{"compound": "TiTaVIr", "space_group": "No. 47", "method": "r²SCAN", "total magnetic moment [μB per formula unit]": 0.00}
{"compound": "Zn2GeCl3F3", "space_group": "Pna21", "method": "HSE06", "total magnetic moment [μB per formula unit]": 0.00}